## orthorhombic Ba₅Sb₄ (Cmce, No. 64)
r²SCAN+rVV10 results
incompressibility: 31 GPa

## tetragonal TiVMo₆ (P4/mmm, No. 123)
DFT-r2SCAN results
incompressibility: 243 GPa

## CaMgSiO₄ olivine
LAK results
incompressibility: 113 GPa
expt.: bulk modulus = 113 GPa (monticellite, single crystal, pressure derivative assumed 4, static compression XRD)

## orthorhombic Co₂(TeO₃)F₂ (Pnma, No. 62)
r²SCAN+U results
incompressibility: 81 GPa

## orthorhombic Ca₄N₂S (Cmcm, No. 63)
DFT-r2SCAN results
incompressibility: 72 GPa

## rhombohedral Ba₄Pd₄Li₃AuZn₄ (R3m, No. 160)
DFT-PBEsol results
incompressibility: 44 GPa

## orthorhombic TaRuP (Pnma, No. 62)
r²SCAN+rVV10 results
incompressibility: 291 GPa

## hexagonal CaPd₂Au₃ (P6/mmm, No. 191)
DFT-r2SCAN results
incompressibility: 121 GPa

## orthorhombic Y₃Al₁₁ (Immm, No. 71)
DFT-r2SCAN results
incompressibility: 81 GPa

## CoZnSn (Ama2)
MACE-MPA-0 (machine-learned potential) results
incompressibility: 91 GPa

## Sn4WO11 (P-1)
DFT-r2SCAN results
incompressibility: 167 GPa

## trigonal YInPbCl₆ (P312, No. 149)
SevenNet-0 (machine-learned potential) results
incompressibility: 17 GPa

## monoclinic Pt₂RhS₆ (C2/m, No. 12)
r²SCAN+rVV10 results
incompressibility: 59 GPa

## tetragonal AgZn₂GaTe₄ (I4̄2m, No. 121)
DFT-r2SCAN results
incompressibility: 48 GPa

## Mg2CoZn2Cu (C2/m)
DFT-PBEsol results
incompressibility: 103 GPa

## tetragonal SrCuIn₂Ge (I4mm, No. 107)
PET-MAD-S 1.6 (machine-learned potential) results
incompressibility: 60 GPa

## orthorhombic Mn₃Pd₅ (Cmmm, No. 65)
DFT-r2SCAN results
incompressibility: 150 GPa

## cubic NbFeSb (F4̄3m, No. 216)
BLYP results
incompressibility: 145 GPa

## hexagonal TiMnGe (P6̄2m, No. 189)
DFT-PBEsol results
incompressibility: 193 GPa

## monoclinic Ba₃Cu₂Sb₄ (C2/m, No. 12)
r²SCAN+rVV10 results
incompressibility: 41 GPa

## cubic NaNiF₃ (Pm3̄m, No. 221)
SevenNet-0 (machine-learned potential) results
incompressibility: 77 GPa

## triclinic CoSb₂F₁₂ (P1̄, No. 2)
r²SCAN+U+rVV10 results
incompressibility: 29 GPa

## orthorhombic KCuNiF₆ (Pnma, No. 62)
r²SCAN+U results
incompressibility: 33 GPa

## monoclinic Y₂PaRh₂ (C2/c, No. 15)
DFT-PBEsol results
incompressibility: 91 GPa

## orthorhombic LiMnVO₄ (Cmcm, No. 63)
r²SCAN+U results
incompressibility: 100 GPa

## tetragonal Mg₂Ir₅SiB₂ (P4/mbm, No. 127)
DFT-r2SCAN results
incompressibility: 259 GPa

## KSb2Se4 (P-1)
DFT-r2SCAN results
incompressibility: 15 GPa

## AuSeBr (Pnma)
r²SCAN+rVV10 results
incompressibility: 31 GPa

## hexagonal BaAuCu (P6̄m2, No. 187)
BLYP results
incompressibility: 50 GPa

## filled skutterudite CeFe₄P₁₂
DFT (LDA) results
incompressibility: 186 GPa
expt.: bulk modulus = 162 GPa (filled skutterudite, high-pressure X-ray diffraction)

## B4As3P (I-42m)
DFT-r2SCAN results
incompressibility: 148 GPa

## NiPtGeO6 (Cm)
rVV10 results
incompressibility: 80 GPa